r2SCAN+rVV10 predicts that Al2CuISe3 in Cm, No. 8 has a Cu 3d orbital occupancy per atom of 9.8, an occupied Cu 3d band centre relative to the VBM of -1.60 eV, an Al 3p orbital occupancy per atom of 1.7, a Se 4p orbital occupancy per atom of 4.7, an occupied Se 4p band centre relative to the VBM of -3.76 eV and an I 5p orbital occupancy per atom of 5.2.